DFT results

| Crystal | Symmetry | Method | Reflectance (450 nm) [%] | Reflectance (550 nm) [%] | Reflectance (633 nm) [%] | Reflectance (650 nm) [%] |
|---|---|---|---|---|---|---|
| Sc2C | Cmcm | r2SCAN | 33 | 40 | 43 | 43 |
| InCuSc2 | P4/mmm | r2SCAN | 44 | 48 | 49 | 49 |
| Sr2Zn3Al4Si | P-4m2 | r2SCAN | 58 | 55 | 57 | 56 |
| AlSr3Ge3 | C2/m | r2SCAN | 45 | 45 | 44 | 43 |
| Ir2RuY3 | P-3m1 | r2SCAN | 33 | 43 | 60 | 62 |
| AuPdIrLa2 | P4/nmm | r2SCAN | 50 | 50 | 52 | 52 |
| Ni7Ce2P4 | Pmn21 | r2SCAN | 43 | 48 | 52 | 53 |
| RuTiZr | Cmcm | r2SCAN | 55 | 55 | 58 | 59 |
| ScO | R-3m | r2SCAN | 40 | 44 | 45 | 45 |
| WNb2 | Fmmm | r2SCAN | 57 | 57 | 59 | 59 |
| Ga12Zn6Ba | R-3m | r2SCAN | 79 | 82 | 83 | 83 |
| ScBa2P2 | Ibam | r2SCAN+rVV10 | 29 | 23 | 20 | 19 |
| SmCo4B | P6/mmm | r2SCAN | 54 | 57 | 60 | 61 |
| ScTaRu2 | Fm-3m | r2SCAN | 52 | 50 | 52 | 53 |
| Ag2ScY | P4/mmm | r2SCAN | 37 | 38 | 47 | 50 |
| ZnFeV | I4mm | r2SCAN | 53 | 55 | 55 | 55 |
| IrPd2Pt3 | C2/m | r2SCAN | 73 | 77 | 79 | 80 |
| Cu2HgGeTeSe3 | Cm | r2SCAN+rVV10 | 30 | 31 | 32 | 33 |
| WTa6 | R-3 | r2SCAN | 45 | 43 | 45 | 47 |
| CoMg3Sc4 | P4/mmm | r2SCAN | 51 | 50 | 53 | 54 |
| BaNb7O9 | P4/mmm | r2SCAN | 39 | 47 | 45 | 46 |
| BaPtP | P213 | r2SCAN | 42 | 42 | 37 | 36 |
| Ag2AuZn3 | Fmmm | r2SCAN | 67 | 74 | 80 | 81 |
| Sn2PtPdBa | P4/nmm | r2SCAN | 42 | 58 | 67 | 67 |
| Mg6Pd | Cmcm | r2SCAN | 81 | 82 | 82 | 82 |
| CuPt7 | Fm-3m | r2SCAN | 71 | 76 | 77 | 77 |
| RuNiLaAs2 | P4/nmm | r2SCAN | 51 | 45 | 46 | 46 |
| Zn4AuIr2 | Cmmm | r2SCAN | 40 | 49 | 53 | 54 |
| GaTc2Pa | P4/mmm | r2SCAN | 54 | 55 | 51 | 51 |
| ordered Rh2As0.8P0.2 | R-3m | r2SCAN | 40 | 50 | 49 | 49 |
| ordered In0.4Ga0.6 | Fdd2 | r2SCAN | 85 | 85 | 85 | 85 |
| ZrNbW6 | P4/mmm | r2SCAN | 54 | 53 | 59 | 60 |